K<sub>2</sub>AgSb (potassium silver antimonide) in #63, tin replacing antimony (SnSb), growth conditions most conducive to defect formation; r2SCAN+rVV10 with HSE06 band edges; formation energy with Fermi level at valence band top (charge +1) 0.49 eV; formation energy with Fermi level at valence band top (charge 0) 0.62 eV; formation energy with Fermi level at valence band top (charge -1) 1.65 eV